tetragonal CrGaTi2 [P4/mmm, No. 123] was studied in r2SCAN, where its total spin moment per formula unit equals 0.00 μB.
Within PBEsol, orthorhombic CuFe3Ge2Ni2 [Fmmm, No. 69] (remark: another spin order may be lower) is found to have a magnetic moment per formula unit of 5.74 μB.
orthorhombic PrPt [Pnma, No. 62] was studied in r2SCAN (remark: 4f moments left out), where its M_tot per f.u. equals 0.00 μ_B.
WNbCo4 [F-43m] was studied in PBEsol (remark: doubtful), where its net magnetisation equals 0.83 μB per formula unit.
Within r2SCAN, monoclinic Ga2Ni5O20Sr7 [C2, No. 5] is found to have a total magnetic moment of 0.00 μB/formula unit.
Within r²SCAN+rVV10, monoclinic HfSeTe2 [P21/m, No. 11] is found to have a net magnetisation of 0.00 μB per formula unit.
Nb3Co4B5C2 [Cmcm] was studied in PBE, where its magnetic moment per formula unit equals 0.00 μB.
Within r2SCAN, orthorhombic Cs2Te3 [Cmc21, No. 36] is found to have a net moment per formula unit of 0.00 μB.
Within r2SCAN, Ti2PtIn [P4/mmm] is found to have a magnetic moment of 0.00 μB/formula unit.
Within PW91, NbMn2Al [Fm-3m] is found to have a total spin moment of 1.98 μB/formula unit.
PbAs2O6 [P-31m] was studied in HSE06, where its total magnetic moment equals 0.00 μB per formula unit.
Within r2SCAN, orthorhombic CaO4Ru2 [Pnma, No. 62] is found to have a net magnetisation of 0.00 μB per formula unit.
Within HSE06, MnGeTe2 [Pmmm] is found to have a net magnetic moment of 0.00 μB/formula unit.
trigonal Ba2H3I [P-3m1, No. 164] was studied in r2SCAN, where its total magnetic moment per formula unit equals 0.00 μB.
rhombohedral Be2N2Zn [R3m, No. 160] was studied in r2SCAN, where its total spin moment per formula unit equals 0.00 μB.
Al2S3 [R-3c] was studied in HSE06, where its magnetic moment equals 0.00 μB per formula unit.